Crystal & Symmetry & Case & Method & Remark & Result \\
\hline
FeIr4Mg3 & P4/mmm & - & GGA-PBEsol & - & electronic density of states near the Fermi level (within about 0.2 eV) 0.657 states/eV per atom; spin polarization near the Fermi level 41.38 %; GH 90.86 GPa; Young's modulus (Voigt–Reuss–Hill average) 233.0 GPa; elastic constant C11 328.9 GPa; elastic constant C12 76.40 GPa \\
ScCd3AlO6 & R3m & under 4 GPa pressure & MACE-MPA-0 (machine-learned potential) & - & lowest zone-center optical phonon frequency (negative if imaginary) 18.25 cm⁻¹ \\
Zr6FeAg2 & P-62m & - & r²SCAN & - & mean atoms-in-molecules (AIM) charge on Zr 0.83 e; mean atoms-in-molecules (AIM) charge on Fe -1.95 e; mean atoms-in-molecules (AIM) charge on Ag -1.52 e \\
BaFe2IrO6(O2) & C2/m & - & r2SCAN+U & - & theoretical E_gap 0.0 eV \\
ScZr2ZnO & P4/mmm & - & r²SCAN & - & bulk elastic modulus 131 GPa \\
Sr2Ca8Mg & P4/mmm & - & r²SCAN & - & plasma frequency ωp 2.99 eV; Fermi-surface rms average of vF 3.57 ×10⁵ m/s; ρλ 21.5 ×10⁻¹⁶ Ω m²; lowest plasma frequency ωp 2.76 eV; maximum Drude plasma frequency 3.10 eV; ρλ product along the best axis 20.2 ×10⁻¹⁶ Ω m² \\
Mg3Pd & Cmcm & - & r²SCAN & - & reflectance trough wavelength 740 nm; reflectivity at the dip 78 % \\
CaPbTe2 & P4/mmm & in the CaSnTe2 lattice & GGA-PBEsol & doubtful & theoretical E_gap 0.9 eV \\
La2AgIn2 & C2/m & - & r²SCAN & - & volume 29 A^3/atom \\
Ti5Sn3 (0001) & P63/mcm & - & r²SCAN & - & γ_surf 1.5 J/m^2 \\
RbSc5Te8 & C2/m & - & HSE06 & - & theoretical E_gap 1.0 eV \\
K3NaOBr2 & I4mm & - & rSCAN & doubtful: it includes the strain energy of another functional's geometry & formation enthalpy -1.6 eV/atom \\
ordered CdSe0.6Te0.4 & R3m & uniaxial strain ε = -0.75% along [0001] & bond-order (force field) & - & lowest zone-center optical phonon frequency (negative if imaginary) 30.97 cm⁻¹ \\
CeSnCl6 & P-31c & - & r2SCAN+rVV10 & - & number of electrons in occupied 3p states per Cl atom 5.3; occupied Cl 3p band center relative to the valence band maximum -2.66 eV \\
Li2CeMgSe4 & P2/m & - & r²SCAN & - & E_hull 37 meV/atom; atomisation energy per atom 3.96 eV/atom; mass density 4.59 g/cm3 \\
Sr0.35Ca0.65WO4 & I41/a & disordered solid solution & HSE06 & - & separation between the VBM and the conduction-band edge close to wave vector (0.36, 0.54, 0) 6.04 eV \\